tetragonal O4SnTi (P-42_1m), ion: O, by: vacancy, directions: 1
functional: a search for hops corrected in HSE06 (with a learned potential, which alone relaxed some or all structures)
remark: here with no correction for the supercell's size
O vacancy migration barrier along the lowest-energy path (HSE06): 1.16 eV